Simulation summary

epsilon-ferric oxide, T = 600 K | r²SCAN+U | median free path (heat carriers) 11 nm | median speed (heat carriers) 3.2 km/s | median lifetime (heat carriers) 3.5 ps
zirconia (Pnma, #62), T = 600 K | r²SCAN | median free path (heat carriers) 14 nm | median speed (heat carriers) 3.7 km/s | median lifetime (heat carriers) 3.4 ps
CuY$_{3}$SiSe$_{7}$ (P6$_{3}$, #173), T = 600 K | r²SCAN | median free path (heat carriers) 11 nm | median speed (heat carriers) 2.2 km/s | median lifetime (heat carriers) 4.7 ps
ZnLaSbO (P4/nmm, #129), T = 600 K | r²SCAN | median free path (heat carriers) 6.1 nm | median speed (heat carriers) 2.1 km/s | median lifetime (heat carriers) 3.3 ps
brownmillerite-type Fe$_{2}$Sr$_{2}$O$_{5}$ (Ima2, #46), T = 300 K | r²SCAN+U | median free path (heat carriers) 25 nm | median speed (heat carriers) 3.1 km/s | median lifetime (heat carriers) 8.1 ps
yttrium oxyfluoride (P2$_{1}$/c, #14), T = 600 K | r²SCAN | median free path (heat carriers) 5.8 nm | median speed (heat carriers) 3.1 km/s | median lifetime (heat carriers) 1.9 ps
CmHBr2 (P63/mmc), at 300 K | r²SCAN+rVV10 | median free path (heat carriers) 42 nm | median speed (heat carriers) 2.0 km/s | median lifetime (heat carriers) 18 ps
CuInSnSe4 (I-4), at 600 K | r²SCAN+rVV10 | median free path (heat carriers) 30 nm | median speed (heat carriers) 1.8 km/s | median lifetime (heat carriers) 16 ps